Simulation summary

Crystal	Space group	Method	Result
Pd₈BAs₂	C2/m, No. 12	r²SCAN	unit-cell volume (22 atoms) 317.5 Å³
Al₅Sc₄Mg	P4/mmm, No. 123	PET-OMat-S (machine-learned potential)	volume of the conventional unit cell (Z = 1) 193.6 Å³
InPO₄	I4₁/amd, No. 141	r²SCAN	unit cell volume 264.2 Å³; number of formula units Z 4
Li5BiS4	R-3m	r2SCAN+rVV10	cell volume V (hexagonal axes, 60 atoms) 1098 Å³; volume per atom 18.30 Å³
CsAlS2	P4222	PBE	conventional cell volume (Z = 4) 498.1 Å³; volume per atom 31.13 Å³
PbCu₂Zr	P6₃/mmc, No. 194	LAK	unit cell volume 148.7 Å³; number of atoms in the cell 8
ordered SnTe₀.₈S₀.₂	R3m, No. 160	r2SCAN+rVV10	volume of the unit cell (hexagonal axes, 30 atoms) 903.0 Å³
Hf2V3N5	R-3m	PBEsol	unit cell volume (hexagonal axes) 288.7 Å³; number of atoms in the cell 30; volume per atom 9.624 Å³
KP₂BiSe₆	P2₁, No. 4	PBE+D4	unit cell volume (Z = 2) 532.6 Å³
Ag2TaNbO6	R3	rev-vdW-DF2	unit cell volume (hexagonal axes) 368.0 Å³; number of formula units Z 3
Ag₇Pd₅Sr	Imm2, No. 44	r²SCAN	cell volume V (26 atoms) 470.1 Å³; volume per atom 18.08 Å³
Mo2SiC	Imm2	PBEsol	volume of the conventional unit cell (Z = 2) 94.22 Å³
RuTeSe	Pmn2₁, No. 31	PBEsol	volume of the unit cell (Z = 2) 121.3 Å³
AlGaNAs	P3m1, No. 156	PBEsol	cell volume V (Z = 1) 64.24 Å³
CoFeB	P4/mbm, No. 127	r²SCAN	unit-cell volume 106.4 Å³; number of atoms in the cell 12
ZnMg₁₅B₁₄₄N₁₆	R3m, No. 160	r²SCAN	volume of the unit cell (hexagonal axes) 4155 Å³; number of formula units Z 3
wurtzite CdSe	-	r²SCAN	volume of the conventional unit cell (Z = 2) 115.7 Å³; volume per atom 28.93 Å³
C₁₁H₁₆O₆	P2₁, No. 4	r2SCAN+rVV10	unit cell volume 590.7 Å³; number of formula units Z 2
half-Heusler PdErSb	-	HSE06	volume of the conventional unit cell (12 atoms) 276.2 Å³
Cd₂BaP₂	P3̄m1, No. 164	PBE	unit cell volume 131.1 Å³; number of formula units Z 1
ordered Sn₀.₅Ge₀.₅	Pmma, No. 51	PBEsol	volume of the conventional unit cell 114.3 Å³; number of atoms in the cell 4
Cu₂YSb₂	Cmcm, No. 63	r²SCAN	unit-cell volume 411.8 Å³; number of atoms in the cell 20
Sn₅GaMn₆Sc	P6̄m2, No. 187	r²SCAN	unit cell volume 236.9 Å³; number of atoms in the cell 13
CdI2-type SiS₂	-	r2SCAN+D4	conventional cell volume (Z = 1) 55.00 Å³
ordered Mg₀.₂₅Cd₀.₇₅Te	R3m, No. 160	rev-vdW-DF2	cell volume V (hexagonal axes) 857.4 Å³; number of atoms in the cell 24; volume per atom 35.72 Å³
Bi₂Gd₃O₈	Cm, No. 8	r²SCAN	volume of the unit cell (Z = 2) 405.3 Å³
S	C2221	HSE06+D3(BJ)	unit cell volume 191.9 Å³; number of atoms in the cell 8
Al2Ru	Pmmm	HSE06	unit-cell volume (Z = 2) 82.64 Å³; volume per atom 13.77 Å³
AlGaMgSe₄	I4̄, No. 82	LDA	unit-cell volume (14 atoms) 339.8 Å³; volume per atom 24.27 Å³
CaMg3H8	Immm	PBE+D3(BJ)	cell volume (Z = 2) 266.5 Å³
C14 Al₂Hf	-	r²SCAN	volume of the unit cell (Z = 4) 204.4 Å³
AuAg₂K₃As₂	C2/m, No. 12	r²SCAN	unit cell volume 440.9 Å³; number of formula units Z 2; volume per atom 27.56 Å³